| formula | symmetry | case | theory | remark | result |
|---|---|---|---|---|---|
| Ag5SF4 | I4/m | - | OFR2 | - | density of states within about 0.2 eV of the Fermi level 0.468 states/eV per atom |
| AsLaOSr | Pmc2₁ | - | r²SCAN+rVV10 | - | energy above hull 134 meV/atom; cohesive energy 5.34 eV/atom; density 4.82 g/cm³ |
| Ho₃PrS₆ | P2₁/m | point defect Mg_Ho, site 2e at 0.16 0.25 0.59, in the growth that favours it most | r²SCAN with HSE06 band edges | further charges may be stable | formation energy with Fermi level at valence band top (charge +1) 0.96 eV; formation energy with Fermi level at valence band top (charge -1) 1.31 eV |
| GdV2Al20 | Fd-3m | - | r2SCAN meta-GGA | - | states at the Fermi level per eV per atom of its element (Gd 5d) 0.47; states at the Fermi level per eV per atom of its element (Gd 4f) 0.11; states at the Fermi level per eV per atom of its element (V 3d) 0.71; states at the Fermi level per eV per atom of its element (Al 3p) 0.18 |
| Bi₃Ti₅Zn | P6₃/mcm | - | r2SCAN meta-GGA | - | states at Fermi level with spin-orbit coupling 0.51 per eV per atom |
| CoIrMgTa | F4̄3m | - | r2SCAN meta-GGA | - | shear modulus 98.7 GPa; Young's modulus 254 GPa; Poisson ratio 0.29; density 12.9 g/cm³; hydrostatic bulk modulus 198 GPa; universal anisotropy index 0.43 |
| cuprite Cu₂O | Pn3̄m | interstitial Ge diffusion, neutral charge state | r2SCAN meta-GGA | The lowest form's or the saddle's largest moves, in the smaller cell and then in HSE06, add up to over 0.8 Å, so HSE06's value is less sure | migration barrier (in all three dimensions) 0.82 eV |
| AsB₃N₂ | C222 | - | GFN1-xTB (tight binding) | - | mean electron mass 0.65 m_e |
| NiTi₀.₇₅Mn₀.₂₅O₃ | R3̄ | random alloy | HSE06 hybrid DFT | - | calculated band gap 3.1 eV |
| GaMoO₆Sb | P4₂nm | - | r2SCAN meta-GGA | - | Curie Weiss temperature -131 K |
| Ag4As | I4/m | - | r2SCAN meta-GGA | - | permittivity at 633 nm (ε1) -5.6; permittivity at 633 nm (ε2) 21 |
| Cl₆Cs₂KTl | Fm3̄m | - | r²SCAN+rVV10 | - | electrons per atom (filled shells, Tl 6p) 1.4; electrons per atom (filled shells, Cl 3p) 5.6; band centre from the valence band top (filled shells, Cl 3p) -0.79 eV |
| Mo2PtCo5 | Amm2 | - | revTPSS | doubtful: it includes the strain energy of another functional's geometry | energy of formation -0.1 eV/atom |
| Ca₃Ga₂O₆ | I4/mmm | at 9 GPa | r²SCAN+D3(BJ)-ATM | without LO-TO splitting | top optical phonon 753 cm-1 |
| AgBiS₂ | R3̄m | - | r²SCAN with spin–orbit coupling | The undoped crystal's own electrons and holes change the coefficient by 10 μV/K or more up to 10¹⁹ per cm³ at 600 K and up to 10²⁰ at 900 K, and the second set's often at heavier doping and lower temperature too. Those values hang on the gap, and on giving electrons and holes the same relaxation time. r2SCAN usually makes a gap too narrow. HSE06 gives these bands a gap of 0.67 eV | undoped carriers of each sign (300 K) 1.3e+16 per cm³; undoped carriers of each sign (600 K) 2e+18 per cm³; undoped carriers of each sign (900 K) 1.5e+19 per cm³ |
| ordered In₀.₂₅Al₀.₇₅P | P4̄3m | point defect Sn_In, in the growth that favours it most | r²SCAN with HSE06 band edges | further charges may be stable | formation energy with Fermi level in mid gap -0.04 eV |
| MoO₃-II | - | point defect Sb_Mo | r²SCAN+rVV10 with HSE06 band edges | - | zero phonon line (hole capture at charge -1) 2.06 eV; relaxation energy (hole capture at charge -1) 0.92 eV; mean phonon energy (hole capture at charge -1) 65 meV; lower bound on the Huang Rhys factor (hole capture at charge -1) 14.2; classical barrier to nonradiative capture (hole capture at charge -1) 0.36 eV; emission peak if radiative (hole capture at charge -1) 1.15 eV |
| Al₃B₃N₃P₂Sb | P31m | - | r2SCAN meta-GGA | - | median energy of the optical transitions 5.845 eV |
| AsLaPt₃ | I4mm | - | r2SCAN meta-GGA | - | absorption of a small sphere in water (400 to 700 nm) 15 μm²/μm³; absorption of a small sphere in water (700 to 1350 nm) 5.6 μm²/μm³ |
| Br₆K₂RbTl | R3 | - | r²SCAN+rVV10 | - | electrons per atom (filled shells, Tl 6p) 1.4; electrons per atom (filled shells, Br 4p) 5.5; band centre from the valence band top (filled shells, Br 4p) -0.66 eV |
| GaLa₂Ni₄P₃ | P4̄m2 | (001) facet, top layer Ni, then GaP | r2SCAN meta-GGA | - | work function 4.3 eV |
| CSe₂ | Pbcn | - | HSE06+D3 | - | calculated smallest direct gap 3.133 eV; hole mass (harmonic mean over directions) 0.923 m_e |
| Br₃Cl₂In₂Tl₃ | Cm | - | HSE06 hybrid DFT | - | volume 37 Å³/atom |
| NNb | I4₁md | - | r2SCAN meta-GGA | signs depend on the cell's orientation | second-harmonic coefficient (d31) 188 pm/V; second-harmonic coefficient (d33) 65.1 pm/V |
| Li₃RaSb₂ | C2/m | - | r²SCAN+rVV10 | - | nearest neighbours (Li–Sb) 2.77 Å; nearest neighbours (Li–Li) 2.84 Å; nearest neighbours (Ra–Sb) 3.63 Å |
| Cu₃S₃TeV | R3m | at 600 K | r2SCAN meta-GGA | - | frequency below which heat is carried in 100 nm grains (50%) 48 cm-1; frequency below which heat is carried in 100 nm grains (90%) 72 cm-1 |
| Co₂Mn₅ | R3̄m | - | r2SCAN meta-GGA | - | density 7.31 g/cm³; energy above competing phases 65 meV/atom; cohesive energy 3.79 eV/atom; states at Fermi level 0.49 per eV per atom |
| Sr9P5N | Cm | - | DFT (PBEsol) | - | mean electron mass 0.26 m_e |
| Ba2AuSb | Fm-3m | +1.5% biaxial strain in the (001) plane | HSE06 hybrid DFT | - | calculated smallest direct gap 1.356 eV |
| TaRu4Ge3 | I4/mmm | - | r2SCAN meta-GGA | - | density 11.69 g/cm³; mean distance to the nearest neighbour 2.637 Å; lattice constant a 4.315 Å; lattice constant c 12.26 Å; mean distance from the Ta site to its 8 nearest neighbours 2.657 Å |
| Hg₂Mg₂S₃Se | Cmm2 | on the lattice of Mg2Cd2S3Se | HSE06 hybrid DFT | - | calculated band gap 1.9 eV |
| InS₃Si | P3̄1m | at 600 K | r²SCAN+rVV10 | - | lattice thermal conductivity 2.6 W/(m K); isotopically pure lattice thermal conductivity 2.6 W/(m K); lattice thermal conductivity in 100 nm grains 1.7 W/(m K); lattice thermal diffusivity 1.4 mm²/s; isochoric heat capacity 1.82 MJ/(m³ K); heat capacity weighted anharmonic linewidth percent of frequency 4.0 |